Calculated properties

compound, space group, functional, bulk modulus [GPa]
K5AgO2Te, P4/mmm, PBEsol, 24
F6PdPt, R-3, r2SCAN, 43
Sc7AlN8, P4/mmm, PET-OMAD-S (machine-learned potential), 194
BaF6MnZn, P312, r2SCAN+U, 63
Cu2Ni4Sb3Sn3, R32, PET-OMat-S (machine-learned potential), 104
AsGaSr, Pnma, r2SCAN, 45
PbPt2SiTi2, R3m, PET-OMat-S (machine-learned potential), 138
Ba3GeO4, P4/mmm, MACE-MPA-0 (machine-learned potential), 61
C16H20MnN8O6, P-1, r2SCAN+rVV10, 22
CrPt5, P4/mmm, PBEsol, 287
wadeite-type O9Rb2Si3Ti, -, r2SCAN, 80
C7H3Cl2NO4, P-1, r2SCAN+rVV10, 15
Li2S2SiTe2Zn, C2, r2SCAN, 40
Y6Co2Al, Immm, r2SCAN, 53
In3Mg12Rh, P4/mmm, r2SCAN, 50
In4O12Sn3, P-1, r2SCAN, 181
AsLa2Si, Cmcm, r2SCAN, 66
AuFeNi6, P4/mmm, r2SCAN, 203
HfCoGa, P-62m, r2SCAN, 156
CMnY, P42/nnm, r2SCAN, 106
Al2Ca3P4, Pnnm, r2SCAN, 57
Mg2S3TeZn2, Amm2, HSE06, 57
Ga2InLa2, Cmmm, r2SCAN, 55
GeInNi3S2, R-3m, r2SCAN, 89
δ-TiU2, -, r2SCAN, 138
CsTlP2S6, Imm2, r2SCAN, 10
AuBa2LaO6, Fm-3m, PET-MAD-S 1.6+D3(BJ) (machine-learned potential), 119
CaNi4Zn8, I4/mmm, r2SCAN, 114
Al2Hf3NNi, Fd-3m, r2SCAN, 175
AgHg2InSe4, P1, PET-MAD-S 1.6 (machine-learned potential), 45
CuO8Tc2Tl, C2/m, r2SCAN, 23
Ge4MgO12V2, P1, r2SCAN+U, 109